DFT results

Formula & Space group & Method & Remark & Result \\
\hline
NiHfAsO6 & P42nm & r2SCAN+U shifted to the HSE06 gap & - & calculated onset above band gap 0.14 eV; onset of direct absorption at 10 per μm 1.68 eV; direct absorption at 589 nm 40 per μm; efficiency of an ideal solar cell 0.5 μm thick by direct absorption 26.7 % \\
Tl2MnSiSe4 & I-42m & r2SCAN+rVV10 shifted to the HSE06 gap & - & calculated onset above band gap 0.54 eV; onset of direct absorption at 10 per μm 2.54 eV; direct absorption at 589 nm 4.1 per μm; efficiency of an ideal solar cell 0.5 μm thick by direct absorption 19.6 % \\
Ba2RuO2Se2 & C2/m & r2SCAN shifted to the HSE06 gap & - & calculated onset above band gap 0.29 eV; onset of direct absorption at 10 per μm 2.48 eV; direct absorption at 589 nm 6.1 per μm; efficiency of an ideal solar cell 0.5 μm thick by direct absorption 18.4 % \\
NaMgNiAtO6 & P312 & r2SCAN+U shifted to the HSE06 gap & - & calculated onset above band gap 0.50 eV; onset of direct absorption at 10 per μm 2.92 eV; direct absorption at 589 nm 0.00 per μm; efficiency of an ideal solar cell 0.5 μm thick by direct absorption 7.3 % \\
Mg2VWO6 & P21/c & r2SCAN+U shifted to the HSE06 gap & - & calculated onset above band gap 0.30 eV; onset of direct absorption at 10 per μm 1.56 eV; direct absorption at 589 nm 5.2 per μm; efficiency of an ideal solar cell 0.5 μm thick by direct absorption 23.8 % \\
K2CdZn2Te4 & C2/m & r2SCAN+rVV10 shifted to the HSE06 gap & - & calculated onset above band gap 0.91 eV; onset of direct absorption at 10 per μm 3.20 eV; direct absorption at 589 nm 0.30 per μm; efficiency of an ideal solar cell 0.5 μm thick by direct absorption 10.7 % \\
AgTa2O6 & C2/m & r2SCAN shifted to the HSE06 gap & - & calculated onset above band gap 0.24 eV; onset of direct absorption at 10 per μm 2.07 eV; efficiency of an ideal solar cell 0.5 μm thick by direct absorption 18.5 % \\
MgHgTe2 & R3m & r2SCAN shifted to the HSE06 gap + SOC & - & calculated onset above band gap 0.00 eV; onset of direct absorption at 10 per μm 1.96 eV; direct absorption at 589 nm 10 per μm; efficiency of an ideal solar cell 0.5 μm thick by direct absorption 24.2 % \\
Ca2LaAgSe4 & P2/m & r2SCAN+rVV10 shifted to the HSE06 gap & - & calculated onset above band gap 1.13 eV; onset of direct absorption at 10 per μm 3.35 eV; direct absorption at 589 nm 0.0055 per μm; efficiency of an ideal solar cell 0.5 μm thick by direct absorption 4.9 % \\
Cs2Pu2O7 & C2/m & r2SCAN shifted to the HSE06 gap & - & calculated onset above band gap 0.01 eV; onset of direct absorption at 10 per μm 2.39 eV; direct absorption at 589 nm 0.00 per μm; efficiency of an ideal solar cell 0.5 μm thick by direct absorption 15.7 % \\
NaLiMoF6 & C2/c & r2SCAN+U shifted to the HSE06 gap & - & calculated onset above band gap 3.14 eV; onset of direct absorption at 10 per μm 5.83 eV; direct absorption at 589 nm 0.00 per μm; efficiency of an ideal solar cell 0.5 μm thick by direct absorption 1.7 % \\
Pa2Am4O11 & C2 & r2SCAN shifted to the HSE06 gap & - & calculated onset above band gap 0.04 eV; onset of direct absorption at 10 per μm 2.22 eV; direct absorption at 589 nm 0.00 per μm; efficiency of an ideal solar cell 0.5 μm thick by direct absorption 18.7 % \\
RbSm2CuS4 & Cmcm & r2SCAN shifted to the HSE06 gap & 4f levels left out & calculated onset above band gap 1.27 eV; onset of direct absorption at 10 per μm 3.52 eV; direct absorption at 589 nm 0.69 per μm; efficiency of an ideal solar cell 0.5 μm thick by direct absorption 11.1 % \\
CrNbF6 & P-1 & r2SCAN+U shifted to the HSE06 gap & - & calculated onset above band gap 0.08 eV; direct absorption at 589 nm 0.00 per μm; efficiency of an ideal solar cell 0.5 μm thick by direct absorption 9.9 % \\
In2P2S6 & Pc & r2SCAN+rVV10 shifted to the HSE06 gap & - & calculated onset above band gap 0.17 eV; onset of direct absorption at 10 per μm 2.87 eV; direct absorption at 589 nm 8.8 per μm; efficiency of an ideal solar cell 0.5 μm thick by direct absorption 27.6 % \\
CrGa3 & P42/mnm & r2SCAN shifted to the HSE06 gap & - & calculated onset above band gap 0.51 eV; onset of direct absorption at 10 per μm 1.25 eV; direct absorption at 589 nm 50 per μm; efficiency of an ideal solar cell 0.5 μm thick by direct absorption 12.1 % \\